DFT results

formula & symmetry & functional & ħω_p [eV] & r.m.s. band velocity at the Fermi level [×10⁶ m/s] & spin-summed Fermi-level DOS [per eV per atom] & total e–ph coupling constant & electron-phonon coupling parameter for transport & phonon energy ħω where cumulative λ_tr(ω) reaches λ_tr/2 [meV] \\
\hline
MgRhB & P6222 & r2SCAN & 2.1 & 0.30 & 0.23 & 0.58 & 0.54 & 17 \\
Ta4C3 & R3m & r2SCAN & 2.0 & 0.33 & 0.18 & 0.29 & 0.26 & 20 \\